Task: estimate the r2SCAN meta-GGA result for Ba3Lu2UO9 (barium lutetium uranium oxide) (No. 164).
Answer: mean Bader atomic volume of barium 24.0 Å^3, mean Bader atomic volume of lutetium 11.4 Å^3, mean Bader atomic volume of uranium 13.7 Å^3 and mean Bader atomic volume of oxygen 14.7 Å^3

Q: What does r2SCAN meta-GGA give for the Y-Rh-In compound Y5Rh2In (No. 140)?
A: The mean Bader atomic volume of yttrium is 19.1 Å^3, the mean Bader atomic volume of rhodium is 32.1 Å^3 and the mean Bader atomic volume of indium is 44.6 Å^3.

Task: estimate the r2SCAN+U result for ZnNiTiO4 (zinc nickel titanium oxide) (No. 91).
Answer: mean Bader atomic volume of zinc 10.6 Å^3, mean Bader atomic volume of nickel 8.7 Å^3, mean Bader atomic volume of titanium 6.7 Å^3 and mean Bader atomic volume of oxygen 12.1 Å^3

Task: estimate the r2SCAN meta-GGA result for diopside-type CaMgGe2O6.
Answer: mean Bader atomic volume of calcium 11.7 Å^3, mean Bader atomic volume of magnesium 4.6 Å^3, mean Bader atomic volume of germanium 7.7 Å^3 and mean Bader atomic volume of oxygen 14.5 Å^3

Q: What does r2SCAN+rVV10 give for C10H9BrN2O3 (No. 2)?
A: The mean Bader atomic volume of carbon is 9.1 Å^3, the mean Bader atomic volume of hydrogen is 5.4 Å^3, the mean Bader atomic volume of oxygen is 16.9 Å^3, the mean Bader atomic volume of nitrogen is 12.0 Å^3 and the mean Bader atomic volume of bromine is 33.9 Å^3.

Q: What does r2SCAN meta-GGA give for Fr2Bi2O5 (francium bismuth oxide) (No. 1)?
A: The mean Bader atomic volume of francium is 40.5 Å^3, the mean Bader atomic volume of bismuth is 20.1 Å^3 and the mean Bader atomic volume of oxygen is 17.9 Å^3.

Task: estimate the r2SCAN meta-GGA result for Sb2P5O16 (Pc).
Answer: mean Bader atomic volume of antimony 15.6 Å^3, mean Bader atomic volume of phosphorus 2.9 Å^3 and mean Bader atomic volume of oxygen 16.9 Å^3

Q: What does r2SCAN+U give for Zn2TiWO6 (zinc titanium tungsten oxide) (No. 146)?
A: The mean Bader atomic volume of zinc is 9.4 Å^3, the mean Bader atomic volume of titanium is 6.9 Å^3, the mean Bader atomic volume of tungsten is 10.8 Å^3 and the mean Bader atomic volume of oxygen is 11.7 Å^3.

Q: What does r2SCAN meta-GGA give for Nb3V2B6 (niobium vanadium boride) (No. 65)?
A: The mean Bader atomic volume of niobium is 12.1 Å^3, the mean Bader atomic volume of vanadium is 9.6 Å^3 and the mean Bader atomic volume of boron is 9.1 Å^3.

Task: estimate the r2SCAN meta-GGA result for LaTc2Si2B (No. 123).
Answer: mean Bader atomic volume of lanthanum 20.2 Å^3, mean Bader atomic volume of technetium 16.5 Å^3, mean Bader atomic volume of silicon 17.2 Å^3 and mean Bader atomic volume of boron 9.2 Å^3

Task: estimate the r2SCAN meta-GGA result for CsNaHfO3 (Cmcm).
Answer: mean Bader atomic volume of cesium 32.5 Å^3, mean Bader atomic volume of sodium 8.7 Å^3, mean Bader atomic volume of hafnium 11.2 Å^3 and mean Bader atomic volume of oxygen 17.3 Å^3

Q: What does r2SCAN meta-GGA give for the Sr-Pd-Zn compound Sr3PdZn2 (No. 62)?
A: The mean Bader atomic volume of strontium is 24.5 Å^3, the mean Bader atomic volume of palladium is 33.1 Å^3 and the mean Bader atomic volume of zinc is 39.4 Å^3.